Calculated properties

Crystal; Symmetry; Functional; Result
TiPt5Sb; P4/mmm; DFT (r2SCAN); "principal component of the electric field gradient at the titanium site -1.72 ×10²¹ V/m²; EFG asymmetry (Ti) 0.00; Ti quadrupolar coupling constant C_Q (absolute value) 10.3 MHz; highest pure quadrupole resonance frequency of titanium 2.20 MHz; principal component of the electric field gradient at the antimony site -4.35 ×10²¹ V/m²; EFG asymmetry (Sb) 0.00"
CoPt12In3; P4/mmm; DFT (r2SCAN); "principal component of the electric field gradient at the cobalt site -3.71 ×10²¹ V/m²; EFG asymmetry (Co) 0.00; Co quadrupolar coupling constant C_Q (absolute value) 37.7 MHz; highest pure quadrupole resonance frequency of cobalt 8.07 MHz"
C20H14O2; P-1; r2SCAN+rVV10; "principal component of the electric field gradient at the oxygen site -18.0 ×10²¹ V/m²; EFG asymmetry (O) 0.25; O quadrupolar coupling constant C_Q (absolute value) 11.2 MHz; highest pure quadrupole resonance frequency of oxygen 3.30 MHz"
Y3Cu2Al9; Immm; DFT (r2SCAN); "principal component of the electric field gradient at the copper site -1.17 ×10²¹ V/m²; EFG asymmetry (Cu) 0.96; Cu quadrupolar coupling constant C_Q (absolute value) 6.21 MHz; highest pure quadrupole resonance frequency of copper 3.55 MHz"
Ca2Au9Zn2Sn; C222; DFT (r2SCAN); "principal component of the electric field gradient at the calcium site 0.32 ×10²¹ V/m²; EFG asymmetry (Ca) 0.06; Ca quadrupolar coupling constant C_Q (absolute value) 0.315 MHz; highest pure quadrupole resonance frequency of calcium 0.067 MHz; principal component of the electric field gradient at the tin site -5.62 ×10²¹ V/m²; EFG asymmetry (Sn) 0.20"
Tl2AgCeCl6; P21/c; r2SCAN+U; "principal component of the electric field gradient at the thallium site -3.50 ×10²¹ V/m²; EFG asymmetry (Tl) 0.24; principal component of the electric field gradient at the silver site 1.29 ×10²¹ V/m²; EFG asymmetry (Ag) 0.98"
C17H12Br2N4O2S; P-1; r2SCAN+rVV10; "principal component of the electric field gradient at the sulfur site 18.7 ×10²¹ V/m²; EFG asymmetry (S) 0.93; S quadrupolar coupling constant C_Q (absolute value) 31.4 MHz; highest pure quadrupole resonance frequency of sulfur 17.8 MHz"
RbAg2ZnF5; Immm; DFT (r2SCAN); "principal component of the electric field gradient at the rubidium site 4.23 ×10²¹ V/m²; EFG asymmetry (Rb) 0.05; Rb quadrupolar coupling constant C_Q (absolute value) 13.7 MHz; highest pure quadrupole resonance frequency of rubidium 6.83 MHz; principal component of the electric field gradient at the silver site 4.40 ×10²¹ V/m²; EFG asymmetry (Ag) 0.71"
GdTl3; Pm-3m; DFT (r2SCAN); "principal component of the electric field gradient at the thallium site 28.4 ×10²¹ V/m²; EFG asymmetry (Tl) 0.01"
PdAuBi; I4mm; DFT (r2SCAN); "principal component of the electric field gradient at the palladium site -1.47 ×10²¹ V/m²; EFG asymmetry (Pd) 0.00; Pd quadrupolar coupling constant C_Q (absolute value) 23.5 MHz; highest pure quadrupole resonance frequency of palladium 7.06 MHz; principal component of the electric field gradient at the bismuth site -18.1 ×10²¹ V/m²; EFG asymmetry (Bi) 0.00"
La2ScIr4Ge3; P-4m2; DFT (r2SCAN); "principal component of the electric field gradient at the lanthanum site 6.57 ×10²¹ V/m²; EFG asymmetry (La) 0.84; La quadrupolar coupling constant C_Q (absolute value) 32.7 MHz; highest pure quadrupole resonance frequency of lanthanum 6.48 MHz; principal component of the electric field gradient at the scandium site 1.38 ×10²¹ V/m²; EFG asymmetry (Sc) 0.00"
Sr3ScTa2O9; P-3m1; DFT (r2SCAN); "principal component of the electric field gradient at the scandium site -0.32 ×10²¹ V/m²; EFG asymmetry (Sc) 0.00; Sc quadrupolar coupling constant C_Q (absolute value) 1.72 MHz; highest pure quadrupole resonance frequency of scandium 0.368 MHz; principal component of the electric field gradient at the tantalum site 0.97 ×10²¹ V/m²; EFG asymmetry (Ta) 0.00"
Ni6RhZn; Fmmm; DFT (r2SCAN); "principal component of the electric field gradient at the rhodium site 3.88 ×10²¹ V/m²; EFG asymmetry (Rh) 0.56; principal component of the electric field gradient at the zinc site -2.67 ×10²¹ V/m²; EFG asymmetry (Zn) 0.42; Zn quadrupolar coupling constant C_Q (absolute value) 7.86 MHz; highest pure quadrupole resonance frequency of zinc 2.28 MHz"
Tl3Sc2SbSe6; C2/m; r2SCAN+rVV10; "principal component of the electric field gradient at the scandium site 0.28 ×10²¹ V/m²; EFG asymmetry (Sc) 0.30; Sc quadrupolar coupling constant C_Q (absolute value) 1.49 MHz; highest pure quadrupole resonance frequency of scandium 0.317 MHz; principal component of the electric field gradient at the antimony site -3.58 ×10²¹ V/m²; EFG asymmetry (Sb) 0.16"
CaNbO2N (calcium niobium oxynitride); P21/c; DFT (r2SCAN); "principal component of the electric field gradient at the calcium site -1.55 ×10²¹ V/m²; EFG asymmetry (Ca) 0.83; Ca quadrupolar coupling constant C_Q (absolute value) 1.52 MHz; highest pure quadrupole resonance frequency of calcium 0.302 MHz; principal component of the electric field gradient at the nitrogen site -3.53 ×10²¹ V/m²; EFG asymmetry (N) 0.35"
Cs2Li2HfPo4; C222; r2SCAN+rVV10; "principal component of the electric field gradient at the cesium site -3.08 ×10²¹ V/m²; EFG asymmetry (Cs) 0.69; Cs quadrupolar coupling constant C_Q (absolute value) 0.255 MHz; highest pure quadrupole resonance frequency of cesium 0.052 MHz; principal component of the electric field gradient at the hafnium site 1.12 ×10²¹ V/m²; EFG asymmetry (Hf) 0.13"